{"formula": "BaTiF₆", "sg": "R-3m", "case": "cell parameters taken from BaGeF₆", "xc": "r2SCAN", "mean nearest-neighbour (NN) spacing [Å]": 1.979, "average distance from the Ti site to its 6 nearest neighbors [Å]": 1.871}
{"formula": "ZnGeN₂", "sg": "R-3m", "case": "ε_biax = +1% in the (0001) plane, all other strains zero", "xc": "PBEsol", "mean nearest-neighbour (NN) spacing [Å]": 2.090, "smallest first-neighbour distance of germanium [Å]": 2.045, "longest Ge bond length in the first coordination shell [Å]": 2.045}
{"formula": "SbPO₄", "sg": "P2₁/m", "case": "ultrathin sheet, 1-layer-thick film", "xc": "r²SCAN+D3(BJ)", "mean nearest-neighbour (NN) spacing [Å]": 1.608, "vertical height h between the lowest and highest atoms [Å]": 3.151, "length of lattice vector a [Å]": 4.783, "unit cell dimension b [Å]": 6.692}
{"formula": "PbSn₄Se₅", "sg": "I4/mmm", "case": "(100) slab, 8.6 Å slab", "xc": "PBE", "mean nearest-neighbour (NN) spacing [Å]": 2.819, "vertical distance between the film's topmost and bottommost nuclei [Å]": 6.606, "minimum interatomic distance [Å]": 2.805}
{"formula": "TaVN", "sg": "P3m1", "case": "on the lattice of TaNbN", "xc": "PBEsol", "mean nearest-neighbour (NN) spacing [Å]": 2.107, "average distance from the V site to its 3 nearest neighbors [Å]": 2.066}
{"formula": "cubic BAs", "sg": "F-43m", "case": "ε_biax = +3% in the (001) plane, all other strains zero", "xc": "PBEsol", "mean nearest-neighbour (NN) spacing [Å]": 2.109, "smallest first-neighbour distance of arsenic [Å]": 2.109, "longest As bond length in the first coordination shell [Å]": 2.109}
{"formula": "B2 MgAg", "sg": "Pm-3m", "case": "+4.5% biaxial strain in the (001) plane, other dimensions held", "xc": "PBEsol", "mean nearest-neighbour (NN) spacing [Å]": 2.930, "smallest first-neighbour distance of magnesium [Å]": 2.930, "longest Mg bond length in the first coordination shell [Å]": 2.930}
{"formula": "ZnO", "case": "ε_biax = +1% in the (0001) plane, all other strains zero", "xc": "PBEsol", "mean nearest-neighbour (NN) spacing [Å]": 1.983, "smallest first-neighbour distance of zinc [Å]": 1.983, "longest Zn bond length in the first coordination shell [Å]": 1.990}
{"formula": "SnSeTe", "sg": "P3m1", "case": "(11-20) slab, 10.3 Å slab", "xc": "PBEsol", "mean nearest-neighbour (NN) spacing [Å]": 2.741, "vertical distance between the film's topmost and bottommost nuclei [Å]": 9.039, "minimum interatomic distance [Å]": 2.593}
{"formula": "YHg2", "sg": "P6/mmm", "case": "on the lattice of LaHg2", "xc": "r2SCAN", "mean nearest-neighbour (NN) spacing [Å]": 3.074, "average distance from the Y site to its 14 nearest neighbors [Å]": 3.466}
{"formula": "KLaTe2", "sg": "R-3m", "case": "-3% uniaxial strain along [1-100], other dimensions held", "xc": "PBEsol", "mean nearest-neighbour (NN) spacing [Å]": 3.230, "smallest first-neighbour distance of potassium [Å]": 3.418, "longest K bond length in the first coordination shell [Å]": 3.485}
{"formula": "NiAl", "sg": "P-6m2", "case": "cell parameters taken from AgAl", "xc": "PBEsol", "mean nearest-neighbour (NN) spacing [Å]": 2.753, "average distance from the Ni site to its 12 nearest neighbors [Å]": 2.845}
{"formula": "L10 NiFe", "sg": "P4/mmm", "case": "(110) slab, 3.6 Å slab", "xc": "PBE", "mean nearest-neighbour (NN) spacing [Å]": 2.432, "vertical distance between the film's topmost and bottommost nuclei [Å]": 1.721, "minimum interatomic distance [Å]": 2.410}
{"formula": "SnSi₃", "sg": "P-4m2", "case": "cell parameters taken from GeSi₃", "xc": "PBEsol", "mean nearest-neighbour (NN) spacing [Å]": 2.336, "average distance from the Sn site to its 4 nearest neighbors [Å]": 2.463}
{"formula": "In₂GaN₃", "sg": "P-3m1", "case": "cell parameters taken from Sc₂GaN₃", "xc": "PBEsol", "mean nearest-neighbour (NN) spacing [Å]": 2.174, "average distance from the In site to its 6 nearest neighbors [Å]": 2.239}
{"formula": "chalcopyrite AgGaS₂", "case": "(110) slab, 8.2 Å slab", "xc": "r2SCAN", "mean nearest-neighbour (NN) spacing [Å]": 2.297, "vertical distance between the film's topmost and bottommost nuclei [Å]": 7.157, "minimum interatomic distance [Å]": 2.162}